Computed values

formula	symmetry	system	method	remark	result	experimental value
Sr11In3Ga4	Fm-3m	-	r2SCAN meta-GGA	-	vibrational free energy at 50 K 15 meV/atom; vibrational free energy at 100 K 6 meV/atom; vibrational free energy at 200 K -26 meV/atom; vibrational free energy at 298 K -70 meV/atom; vibrational free energy at 600 K -250 meV/atom; vibrational free energy at 1000 K -550 meV/atom	-
InTi2AlSb4	R3m	-	GAM	-	cell volume per atom 29.7 Å³ per atom	-
Y2AuGa2	C2/m	-	r2SCAN meta-GGA	-	R(450 nm) 40 %; R(550 nm) 45 %; R(633 nm) 53 %; R(650 nm) 54 %	-
Ca3Ga2O6	I4/mmm	under 3 GPa	DFT (PBEsol)	-	cell volume per atom 11.9 Å³ per atom	-
TlSbP2Se6	P21	self-trapped hole (STH)	r²SCAN+rVV10	no self-trapped carrier was found	E_ST 0.00 eV	-
C9H9ClO3	P21	-	r²SCAN+rVV10 shifted to the HSE06 gap	-	energy at which direct absorption first reaches 1 per micrometre 4.41 eV; calculated blueshift of the absorption onset from the bandgap 0.11 eV; energy at which direct absorption first reaches 10 per micrometre 4.82 eV; 589 nm absorption coefficient due to k-conserving transitions 0.00 per μm; ideal solar conversion efficiency of a 0.5 micron thick PV cell without phonon-assisted absorption 0.0 %	-
calcium pyroniobate	P-1	-	r2SCAN meta-GGA	-	mean vibrational wavenumber of the Ca sublattice 203 1/cm; mean vibrational wavenumber of the Nb sublattice 272 1/cm; mean vibrational wavenumber of the O sublattice 421 1/cm	-
CaMg14Zr	P4/mmm	-	r2SCAN meta-GGA	-	interband part of Im ε(ω) at a photon energy of 3 eV 7.1; interband part of Im ε(ω) at a photon energy of 5 eV 1.4	-
beryllium telluride	R-3m	-	r²SCAN shifted to the HSE06 gap with spin–orbit coupling	-	n_o(589 nm) 2.64; refractive index at 589 nm for light polarized along c 2.56	BeTe (F-43m): refractive index = 2.65 (at 589 nm)
Si:H glass (50 at.% H, density 2.073 g/cm³)	-	-	r²SCAN+rVV10	a learned potential made the glass	phonon heat capacity C_v(500 K) in the harmonic approximation 1.23 J/g·K; phonon heat capacity C_v(600 K) in the harmonic approximation 1.31 J/g·K	-
ZnInGaO4	Cmcm	Mg on Ga's site	r²SCAN with HSE06 band edges	further charges may be stable	number of unpaired electrons (q = 0) 1; number of unpaired electrons (q = -1) 0.00	-
α-samarium(III) sulfide	Pnma	-	r2SCAN meta-GGA	-	one-dimensional r.m.s. amplitude of vibration of samarium atoms at 298 K 0.080 Å; one-dimensional r.m.s. amplitude of vibration of sulfur atoms at 298 K 0.084 Å	-
C8H6Te2	P21/c	-	PBE0	-	calculated lowest direct bandgap 3.375 eV	-
P6222 NbSi2(0001) on Fd-3m Ge(111)	-	-	r²SCAN+rVV10	-	minimum interfacial distance 2.51 Å; interface dipole -0.930 eV	-
C19H24Cl2N2O9	P1	-	r²SCAN+rVV10	-	formation energy relative to the convex hull 503 meV/atom; cohesive energy of the solid 4.44 eV/atom; density 1.57 g/cm3	-
Al7N2P2As3	Cm	-	DFT (PBEsol)	-	bulk modulus B_0 95 GPa	-
SrF4	C2/m	-	r2SCAN meta-GGA	-	m_e* at 5° from [10−1] 2.7 m₀	-
La6N3SeS2	C2/m	-	r2SCAN meta-GGA	-	E_f -1.95 eV/atom	-
Ba2AgAuZn	P21/m	-	r2SCAN meta-GGA	-	per-atom electron population of the occupied Ba(5p) states 6.0; mean energy of the filled barium 5p states measured from the Fermi level -14.35 eV; per-atom electron population of the occupied Ag(4d) states 9.9; mean energy of the filled silver 4d states measured from the Fermi level -4.92 eV; per-atom electron population of the occupied Au(5d) states 9.8; mean energy of the filled gold 5d states measured from the Fermi level -4.77 eV	-
Cu2MgGeTe4	I-42m	Ge-on-Mg antisite defect, in the growth regime where the defect forms most readily	r²SCAN+rVV10 with HSE06 band edges	further charges may be stable	defect formation energy with E_F halfway between the VBM and CBM 0.71 eV	-
Hg2ZnTe3	Cc	Te-on-Hg antisite defect, Wyckoff position 4a at (0, 0.08, 0), chemical potentials most favourable to the defect	r²SCAN+rVV10 with HSE06 band edges	-	defect formation energy with E_F halfway between the VBM and CBM 1.60 eV	-
TaZr3Mo3Al	R3	-	DFT (PBEsol)	doubtful	phonon-induced electrical resistivity parallel to the basal plane at 300 K 120.1 uOhm cm; e-ph resistivity at 300 K (I ∥ c) 153.5 uOhm cm; λ_ep 0.934; 300 K electron mean free path 1.315 nm	-
Ba4H4At3I	I4mm	-	PET-MAD-S 1.6 (machine-learned potential)	-	cell volume per atom 31.2 Å³ per atom	-
Mg3Pd12Au	P4/mmm	-	r2SCAN meta-GGA	-	4d-projected local density of states at the Fermi level per eV per palladium atom 1.07; 5d-projected local density of states at the Fermi level per eV per gold atom 0.14	-